Calculated properties

According to PBEsol+DMFT, Ta2VN3 (space group Cm) (on the lattice of Ta2NbN3) has an electronic heat capacity coefficient of 1.002 mJ/(mol K²).